DFT results

HSE06 hybrid DFT gives Cs3RbAg4 (Im-3m) a calculated band gap Eg of 0.00 eV.
r2SCAN+rVV10 gives TlLuHgTe3 (Cmcm, no. 63) a volume of 31.6 Å^3/atom.
HSE06 hybrid DFT gives Cs2TeF6 (P63mc, no. 186) a calculated band gap Eg of 5.67 eV.
DFT (PBEsol) gives Fe3Co4 (R-3m, no. 166) an electronic DOS in a window of about ±0.2 eV centered on the Fermi energy of 1.587 states/eV per atom.
r2SCAN meta-GGA gives TbNi12B6(13-41) (R-3m, no. 166) (without spin polarization) a specific surface energy of 2.26 J m⁻².
r2SCAN meta-GGA gives BaNdO(BO3) (R32, no. 155) a volume of 15.3 Å^3/atom.
r2SCAN meta-GGA gives Ru2ZnB (Amm2, no. 38) a volume of 11.7 Å^3/atom.
rev-vdW-DF2 gives ordered GaSe0.5S0.5 (R3m, no. 160) a volume of 23.3 Å^3/atom.